First-principles data

r2SCAN meta-GGA predicts that Ir$_3$Ru$_2$Co in #11 has a formation energy per atom of 0.03 eV per atom.
N12 predicts that AlPrBaO$_4$ in #63 has a formation energy per atom of -2.99 eV per atom.
r2SCAN meta-GGA predicts that NbRbSi$_3$O$_9$ in #188 has a formation energy per atom of -2.95 eV per atom.
r2SCAN meta-GGA gives Al$_2$GaPd$_2$ in #164 a formation energy per atom of -0.71 eV per atom.
r2SCAN meta-GGA gives Mg$_{14}$ScY in #123 a formation energy per atom of -0.02 eV per atom.
r2SCAN+U gives FeH$_6$P$_3$O$_{12}$ in #167 a formation energy per atom of -1.81 eV per atom. When FeH6P3O12 (phase not stated) is measured, the formation enthalpy is -3875.2 kJ/mol (298 K).
DFT (PBEsol) predicts that CuIn4AlTe8 in P-42m has a formation energy per atom of -0.27 eV per atom.
r2SCAN+rVV10 predicts that C$_8$H$_{10}$CuNS in #146 has a formation energy per atom of -0.04 eV per atom.
r2SCAN+rVV10 predicts that Fr$_4$PoSe in #123 has a formation energy per atom of -1.11 eV per atom.
r2SCAN meta-GGA predicts that CoNiCa$_2$N$_2$ in #136 has a formation energy per atom of -0.73 eV per atom.
DFT (PBEsol) predicts that CaIrGaAl in C2/m has a formation energy per atom of -0.64 eV per atom.
r2SCAN meta-GGA predicts that Ru$_6$TiSc$_5$ in #65 has a formation energy per atom of -0.61 eV per atom.
HSE06+D3 predicts that Sb2S3 in Pnma has a formation energy per atom of -0.30 eV per atom. Experiment gives it a formation enthalpy of -36 kcal/mol (298 K).
r2SCAN meta-GGA gives Zn$_2$GdSiGe in #129 (remark: doubtful: it includes the strain energy of another functional's geometry) a formation energy per atom of -0.37 eV per atom.
r2SCAN+rVV10 gives Zn$_2$CuCoMgAs$_3$ in #12 a formation energy per atom of -0.27 eV per atom.
r2SCAN meta-GGA predicts that Pd$_3$Ca$_2$Sb$_4$ in #139 has a formation energy per atom of -0.77 eV per atom.